ZnO/Mg0.1875Cd0.1875Zn0.625O heterostructure, (10−10) orientation, at the in-plane lattice constant of ZnO / HSE06+SOC / electron barrier from the first layer into the second -0.151 eV / computed first layer's gap 2.47 eV / computed second layer's gap 2.47 eV
ZnCdSe (18.75% Zn)/Zn0.75Cd0.25Se0.1875Te0.8125 heterostructure, (001) orientation, at the in-plane lattice constant of Zn0.1875Cd0.8125Se / HSE06+SOC / electron barrier from the first layer into the second 0.918 eV / hole barrier from the first layer into the second -0.796 eV / computed first layer's gap 1.498 eV / computed second layer's gap 1.620 eV
AlAs/AlAsP (18.75% P) heterostructure, (001) orientation, at the in-plane lattice constant of GaAs0.9375Sb0.0625 / HSE06+SOC / electron barrier from the first layer into the second -0.112 eV / hole barrier from the first layer into the second 0.058 eV / computed first layer's gap 1.971 eV / computed second layer's gap 1.917 eV
NaSbO3/LaAl0.75Ga0.25O3 on SrTiO3(001) / a dielectric-dependent hybrid+SOC (remark: this method failed a lab check: barrier for electrons) / electron barrier from the first layer into the second 2.984 eV
Cd0.8125Mg0.1875S0.125Se0.875/CdSeTe (6.25% Te) heterostructure, (110) orientation, at the in-plane lattice constant of ZnTe / HSE06+SOC / electron barrier from the first layer into the second -0.157 eV / hole barrier from the first layer into the second -0.302 eV / computed first layer's gap 1.758 eV / computed second layer's gap 1.298 eV
In0.125Al0.75Ga0.125N/GaN heterostructure, (0001) orientation, at the in-plane lattice constant of GaN / HSE06+SOC / electron barrier from the first layer into the second -0.494 eV / computed first layer's gap 4.084 eV / computed second layer's gap 3.223 eV
Ba0.5Sr0.5Hf0.5Ti0.5O3/BaSnO3 heterostructure, (001) orientation, at the in-plane lattice constant of BaSnO3 / a dielectric-dependent hybrid+SOC (remark: this method failed a lab check: barrier for electrons) / electron barrier from the first layer into the second -1.678 eV